Simulation summary

r2SCAN+rVV10 predicts that HgSnSe in Cmcm has a solar absorptance of an opaque sample of 51 %, a luminous transmittance of a 10 nm thick film of 19 %, a hyperbolic bandwidth of 0.00 eV and a mean ε2 over 800–2500 nm (interband only, no Drude term) of 9.3.